Computed values

crystal; space group; method; result
intermetallic Ti2VIr; No. 225; r2SCAN + spin-orbit coupling; "m_orb(Ti) for M ∥ a -0.009 Bohr magnetons; m_orb(V) for M ∥ a 0.002 Bohr magnetons"
intermetallic Nb4FeCo; No. 97; r2SCAN + spin-orbit coupling; "iron orbital moment m_orb for S ∥ c 0.065 Bohr magnetons; cobalt orbital moment m_orb for S ∥ c 0.068 Bohr magnetons; m_orb(Fe) for M ∥ a 0.044 Bohr magnetons; m_orb(Co) for M ∥ a 0.051 Bohr magnetons"
Co2ZrIn; Fm-3m; r2SCAN + spin-orbit coupling; "cobalt orbital moment m_orb for S ∥ c 0.053 Bohr magnetons; m_orb(Co) for M ∥ a 0.058 Bohr magnetons"
intermetallic CrFe; No. 67; r2SCAN + spin-orbit coupling; "m_orb(Cr) for M ∥ a -0.003 Bohr magnetons; orbital moment μL of Cr for b-axis magnetisation -0.002 Bohr magnetons"
Fr2AgF4 (francium silver fluoride); No. 64; r2SCAN + spin-orbit coupling; "m_orb(Ag) for M ∥ a 0.054 Bohr magnetons; orbital moment μL of Ag for b-axis magnetisation 0.103 Bohr magnetons"
LaMnCoGe2 (lanthanum manganese cobalt germanide); No. 119; r2SCAN + spin-orbit coupling; "cobalt orbital moment m_orb for S ∥ c 0.078 Bohr magnetons; m_orb(Co) for M ∥ a 0.068 Bohr magnetons"
Ba3MnRu2O9 (barium manganese ruthenium oxide); No. 164; r2SCAN + spin-orbit coupling; "manganese orbital moment m_orb for S ∥ c 0.013 Bohr magnetons; m_orb(Mn) for M ∥ a 0.012 Bohr magnetons"
LaFeCoSi2 (lanthanum iron cobalt silicide); No. 119; r2SCAN + spin-orbit coupling; cobalt orbital moment m_orb for S ∥ c 0.048 Bohr magnetons
intermetallic Ca2NiRh; No. 160; r2SCAN + spin-orbit coupling; "nickel orbital moment m_orb for S ∥ c 0.012 Bohr magnetons; rhodium orbital moment m_orb for S ∥ c 0.011 Bohr magnetons; m_orb(Ni) for M ∥ a 0.017 Bohr magnetons; m_orb(Rh) for M ∥ a 0.023 Bohr magnetons"
intermetallic Fe2PdAu; No. 123; r2SCAN + spin-orbit coupling; "gold orbital moment m_orb for S ∥ c 0.045 Bohr magnetons; m_orb(Au) for M ∥ a 0.058 Bohr magnetons"
MnPt2Cu; I4/mmm; r2SCAN + spin-orbit coupling; m_orb(Pt) for M ∥ a 0.000 Bohr magnetons
Ti2VZn; P4/mmm; r2SCAN + spin-orbit coupling; "vanadium orbital moment m_orb for S ∥ c -0.022 Bohr magnetons; m_orb(V) for M ∥ a -0.020 Bohr magnetons"
intermetallic CoNiPt2; No. 123; r2SCAN + spin-orbit coupling; cobalt orbital moment m_orb for S ∥ c 0.110 Bohr magnetons
CrVS3 (chromium vanadium sulfide); No. 11; r2SCAN + spin-orbit coupling; orbital moment μL of V for b-axis magnetisation -0.019 Bohr magnetons
intermetallic TiMnRuGa; No. 216; r2SCAN + spin-orbit coupling; "Ti orbital moment for magnetization along [1 −1 1] -0.010 Bohr magnetons; Ru orbital moment for magnetization along [110] 0.003 Bohr magnetons"
Fe5Ni2Pt; I4/mmm; r2SCAN + spin-orbit coupling; "nickel orbital moment m_orb for S ∥ c 0.040 Bohr magnetons; platinum orbital moment m_orb for S ∥ c 0.096 Bohr magnetons; m_orb(Ni) for M ∥ a 0.041 Bohr magnetons; m_orb(Pt) for M ∥ a 0.103 Bohr magnetons"
FeCoAl2; Pmma; r2SCAN + spin-orbit coupling; orbital moment μL of Fe for b-axis magnetisation 0.054 Bohr magnetons
VW2MnB4; Pmm2; r2SCAN + spin-orbit coupling; "m_orb(V) for M ∥ a 0.001 Bohr magnetons; m_orb(Mn) for M ∥ a 0.049 Bohr magnetons; orbital moment μL of Mn for b-axis magnetisation 0.056 Bohr magnetons"
Cr2FeRhN (chromium iron rhodium nitride); No. 25; r2SCAN + spin-orbit coupling; rhodium orbital moment m_orb for S ∥ c 0.014 Bohr magnetons
intermetallic ScNi4Au; No. 216; r2SCAN + spin-orbit coupling; m_orb(Ni) for M ∥ a 0.029 Bohr magnetons
intermetallic MgCoNi; No. 74; r2SCAN + spin-orbit coupling; "cobalt orbital moment m_orb for S ∥ c 0.077 Bohr magnetons; nickel orbital moment m_orb for S ∥ c 0.033 Bohr magnetons"
CrFeCo2; P4/mmm; r2SCAN + spin-orbit coupling; "chromium orbital moment m_orb for S ∥ c -0.007 Bohr magnetons; cobalt orbital moment m_orb for S ∥ c 0.066 Bohr magnetons; m_orb(Cr) for M ∥ a -0.004 Bohr magnetons; m_orb(Co) for M ∥ a 0.058 Bohr magnetons"
Mo2MnFe3; P63/mmc; r2SCAN + spin-orbit coupling; "molybdenum orbital moment m_orb for S ∥ c -0.005 Bohr magnetons; m_orb(Mo) for M ∥ a -0.004 Bohr magnetons; m_orb(Fe) for M ∥ a 0.047 Bohr magnetons"
intermetallic YFeRu; No. 74; r2SCAN + spin-orbit coupling; "m_orb(Y) for M ∥ a -0.004 Bohr magnetons; yttrium orbital moment m_orb for S ∥ c -0.004 Bohr magnetons"